DFT results

| Formula | Symmetry | Method | Unit cell volume (hexagonal axes, Z = 21) [Å³] |
|---|---|---|---|
| Ba3 P4 Y2 | No. 155 | DFT (r2SCAN) | 6218 |